{"formula": "amorphous La₀.₁₈₁₈Si₀.₁₈₁₈O₀.₆₃₆₄", "case": "interstitial H (Hᵢ), site-averaged, electron reservoir at the VBM and atomic reservoir of H₂ molecules", "xc": "DFT-r2SCAN", "remark": "the same calculation in HSE06 failed its lab check; a learned potential made the glass", "formation energy (charge +1) [eV]": -2.41, "formation energy (charge 0) [eV]": 1.80, "formation energy (charge -1) [eV]": 3.46}